[rev-vdW-DF2] NaN3 (P6_3/mmc): net moment per formula unit = 0.00 μB
[r²SCAN] MnAgAu (Pnma): net moment per formula unit = 4.20 μB
[r²SCAN] La3FeRu2Co6 (C2/m) (remark: another spin order may be lower): net moment per formula unit = 11.22 μB
[r²SCAN] Tl2FePuO8 (P-1): net moment per formula unit = 6.0 μB